Formula & Space group & System & Method & Remark & Energy of the lowest plasmon for the best-conducting or the mean polarisation [eV] \\
\hline
NaCl-type AsPa & - & - & r2SCAN, for the best-conducting or the mean polarisation & above a zero of ε1 at 0.60 eV that is too damped to count & 13.05 \\
GaGe$_{3}$Sr$_{3}$ & C2/m & - & r2SCAN, for the best-conducting or the mean polarisation & above a zero of ε1 at 0.46 eV that is too damped to count & 12.33 \\
ZrTa3N4 & Pm-3m & - & r2SCAN, for the best-conducting or the mean polarisation & - & 4.17 \\
PbY2O2 & I4/mmm & - & r2SCAN+rVV10, for the best-conducting or the mean polarisation & - & 2.34 \\
Cs$_{2}$K$_{2}$ORb$_{2}$ & I4$_{1}$/acd & wavelength: 633, thickness: 10 & r2SCAN, for the best-conducting or the mean polarisation & - & 2.58 \\
Al$_{6}$Ge$_{2}$Ru & P-62m & - & r2SCAN, for the best-conducting or the mean polarisation & above a zero of ε1 at 1.24 eV that is too damped to count & 17.54 \\
N$_{8}$ScSi$_{2}$Ti$_{4}$ & R-3m & - & r2SCAN, for the best-conducting or the mean polarisation & - & 1.81 \\
Bi$_{3}$Pt$_{2}$Sn & R-3 & - & r2SCAN+rVV10, for the best-conducting or the mean polarisation & above a zero of ε1 at 0.89 eV that is too damped to count & 14.49 \\
Y2MgS3 & P-3m1 & - & r2SCAN, for the best-conducting or the mean polarisation & - & 2.76 \\
AlSi2Se6 & I-42d & wavelength: 555, thickness: 200 & r2SCAN+rVV10, for the best-conducting or the mean polarisation & above a zero of ε1 at 0.98 eV that is too damped to count & 18.47 \\
LiO$_{3}$Sc$_{3}$ & Pm-3m & - & r2SCAN, for the best-conducting or the mean polarisation & above a zero of ε1 at 1.41 eV that is too damped to count & 12.25 \\
Ca3Zn & Cmcm & - & r2SCAN, for the best-conducting or the mean polarisation & - & 3.90 \\
Cr$_{3}$CsS$_{3}$ & Fmmm & - & r2SCAN, for the best-conducting or the mean polarisation & - & 1.46 \\